r2SCAN run on Cu1 In5 Sr1 (space group I4mm, #107) finished: magnetic moment = 0.00 μB/formula unit
r2SCAN run on Ge1 Ir1 V1 (space group F-43m, #216) finished: magnetic moment = 0.00 μB/formula unit
r2SCAN run on As2 K2 Pd1 (space group Cmcm, #63) finished: magnetic moment = 0.00 μB/formula unit
r2SCAN run on europium orthosilicate (space group Ama2, #40) finished: magnetic moment = 14.0 μB/formula unit
r2SCAN run on La3 N2 Sb1 (space group C2/m, #12) finished: magnetic moment = 0.00 μB/formula unit
r2SCAN+rVV10 run on rocksalt cesium hydride finished: magnetic moment = 0.00 μB/formula unit
B3LYP run on A-type cerium sesquioxide (remark: in its own antiferromagnetic order) finished: magnetic moment = 0.00 μB/formula unit
r2SCAN run on Mo1 S4 V1 (space group P-6m2, #187) finished: magnetic moment = 0.93 μB/formula unit
HSE06 run on K2BaAs2 (space group I4/mmm) finished: magnetic moment = 0.00 μB/formula unit
PBE+D3 run on spinel magnesium chromite (remark: in its own antiferromagnetic order) finished: magnetic moment = 0.00 μB/formula unit
r2SCAN run on In1 N1 Zr2 (space group P6₃/mmc, #194) finished: magnetic moment = 0.00 μB/formula unit
r2SCANh run on Cu8 Ge7 N8 O8 Ti1 (space group Cm, #8) finished: magnetic moment = 0.00 μB/formula unit
r2SCAN+U run on Mn1 O6 Sr1 W1 (space group Pna2₁, #33) finished: magnetic moment = 0.00 μB/formula unit
r2SCAN+rVV10 run on C4 Cl1 Tl1 (space group P1, #1) finished: magnetic moment = 0.00 μB/formula unit
optB86b-vdW run on Se1 Te2 Y2 (space group R-3m, #166) finished: magnetic moment = 0.00 μB/formula unit
r2SCAN+rVV10 run on Co2 Mo1 Nb1 S6 (space group C2/m, #12) finished: magnetic moment = 0.00 μB/formula unit
r2SCAN+rVV10 run on La2 Sb3 Te1 (space group P-4m2, #115) finished: magnetic moment = 0.00 μB/formula unit
LDA run on NaInFe4O8 (space group F-43m) (remark: not the ground state; doubtful) finished: magnetic moment = 15.40 μB/formula unit
r2SCAN run on As1 C4 Ti6 (space group P6₃/mmc, #194) finished: magnetic moment = 0.00 μB/formula unit
r2SCAN run on Al1 Cr1 O4 Sr1 (space group C2, #5) (remark: another spin order may be lower) finished: magnetic moment = 3.00 μB/formula unit
r2SCAN run on C1 Cr1 Mn2 Ti3 (space group Fd-3m, #227) finished: magnetic moment = 2.38 μB/formula unit
r2SCAN run on Gd1 Ge2 Li1 Zn2 (space group P6₃/mmc, #194) (remark: the magnetic order is undecided) finished: magnetic moment = 7.15 μB/formula unit
r2SCAN run on Ca2 O12 Re1 Tl1 W2 (space group C2/c, #15) finished: magnetic moment = 0.00 μB/formula unit
r2SCAN run on Ba1 S5 Si2 (space group I-42d, #122) finished: magnetic moment = 0.00 μB/formula unit
r2SCAN+rVV10 run on Cs2 Sn1 Te4 Zn1 (space group C2/c, #15) finished: magnetic moment = 0.00 μB/formula unit
PBEsol run on B4 C4 Ca1 Mn1 (space group P4/m, #83) (remark: another spin order may be lower) finished: magnetic moment = 4.41 μB/formula unit
r2SCANh run on covellite copper monosulfide finished: magnetic moment = 0.00 μB/formula unit
PBEsol run on B2 Ir3 Y1 (space group P6/mmm, #191) finished: magnetic moment = 0.00 μB/formula unit
r2SCAN run on Ga8 Rh1 Y2 (space group P4/mmm, #123) finished: magnetic moment = 0.00 μB/formula unit
r2SCAN+rVV10 run on BiCu4O4 (space group P-1) finished: magnetic moment = 1.00 μB/formula unit
LDA run on Co2 Fe1 Pd1 (space group P4/mmm, #123) finished: magnetic moment = 6.41 μB/formula unit
r2SCANh run on Ag7 Cu1 Ge4 S8 Se4 (space group P1, #1) finished: magnetic moment = 0.00 μB/formula unit